N12 gives Au4In2La [I4/mmm, No. 139] a unit cell volume (14 atoms) of 292.7 Å³ and a volume per atom of 20.91 Å³.

r²SCAN gives NiZn4 [I4/m, No. 87] a unit cell volume (Z = 2) of 128.4 Å³ and a volume per atom of 12.84 Å³.

PBE+D3 gives wurtzite BP [P63mc] a unit cell volume of 47.41 Å³, a number of atoms in the cell of 4 and a volume per atom of 11.85 Å³.

r²SCAN predicts that Cu2HgMnSe4 [I-42m, No. 121] has a unit cell volume (16 atoms) of 369.6 Å³.

HSE06 predicts that Na [Im-3m, No. 229] has a unit cell volume of 75.14 Å³ and a number of atoms in the cell of 2.

r²SCAN+rVV10 predicts that Cu2GaTe3 [Cc, No. 9] has a unit cell volume of 624.5 Å³ and a number of formula units Z of 4.

r²SCAN gives Li2CdSiO4 [Pmn21] a unit cell volume of 174.7 Å³ and a number of atoms in the cell of 16.

GGA-PBEsol predicts that Cu2Ge2Th [I4/mmm, No. 139] has a unit cell volume of 171.2 Å³ and a number of atoms in the cell of 10.

GGA-PBEsol gives CdSe2Zn [P4/mmm, No. 123] a unit cell volume of 82.17 Å³ and a number of formula units Z of 1.

PET-OMat-S (machine-learned potential) predicts that MgO3Zn2 [I-4m2, No. 119] has a unit cell volume (12 atoms) of 148.1 Å³.

r²SCAN+rVV10 predicts that Y2GeTe [R-3m] has a unit cell volume (hexagonal axes, Z = 3) of 329.2 Å³ and a volume per atom of 27.43 Å³.

GGA-PBE gives cubic perovskite NbO3Sr a unit cell volume of 66.99 Å³, a number of formula units Z of 1 and a volume per atom of 13.40 Å³.

GGA-PBE predicts that NNi4 [P-43m, No. 215] (remark: doubtful) has a unit cell volume of 53.80 Å³, a number of atoms in the cell of 5 and a volume per atom of 10.76 Å³.

SevenNet-0 (machine-learned potential) predicts that BiLi [P4/mmm, No. 123] has a unit cell volume (Z = 1) of 47.82 Å³.

r²SCAN predicts that Ba2CdO6U [Fm-3m, No. 225] has a unit cell volume of 647.5 Å³ and a number of atoms in the cell of 40.

GGA-PBEsol predicts that ordered Ba0.5Sr0.5HfO3 [Amm2, No. 38] has a unit cell volume of 282.1 Å³ and a number of atoms in the cell of 20.

HSEsol predicts that SrCuPb [P63/mmc] (remark: doubtful: it relaxed to a cell whose proportions differ from the given one's by over 8%) has a unit cell volume of 163.7 Å³ and a number of atoms in the cell of 6.

r²SCAN predicts that Nb4TaC2N3 [P-6m2] has a unit cell volume of 111.1 Å³ and a number of atoms in the cell of 10.

LDA gives CsNa5S6 [Amm2] a unit cell volume of 566.4 Å³ and a number of atoms in the cell of 24.

r²SCAN gives BaMg3ZnTe5 [P213] a unit cell volume (Z = 4) of 1374 Å³.

r²SCAN gives ScSn2Y2 [P4/mbm, No. 127] a unit cell volume of 269.1 Å³, a number of atoms in the cell of 10 and a volume per atom of 26.91 Å³.

GGA-PBEsol predicts that Cu has a unit cell volume of 45.61 Å³ and a number of atoms in the cell of 4.

r²SCAN gives Ag24AlF48GdRh6 [P-1, No. 2] a unit cell volume (80 atoms) of 1111 Å³.

PET-OMat-S (machine-learned potential) gives SiGe [P63/mmc] a unit cell volume of 73.68 Å³, a number of formula units Z of 2 and a volume per atom of 18.42 Å³.